Computed values

Rb2NpI4Cl2 (C2/m, #12) was studied in r2SCAN+U, where its distance to the convex hull equals 42 meV/atom and its calculated density equals 4.43 g/cc. Within r2SCAN+rVV10, C6H16Cu2F4N2O6P2 (P2_1/c, #14) is found to have a distance to the convex hull of 73 meV/atom, an E_coh per atom of 4.38 eV/atom and a calculated density of 2.29 g/cc. RbYPo2 (R-3m, #166) was studied in r2SCAN+rVV10, where its distance to the convex hull equals 0.0 meV/atom, its E_coh per atom equals 3.90 eV/atom, its calculated density equals 6.26 g/cc and its ΔEf with SOC equals -1.278 eV/atom. Within r2SCAN, Na2UTiN4 (sodium uranium titanium nitride) (P2/m, #10) is found to have a distance to the convex hull of 11 meV/atom, an E_coh per atom of 5.13 eV/atom, a calculated density of 6.24 g/cc and a ΔEf with SOC of -1.232 eV/atom.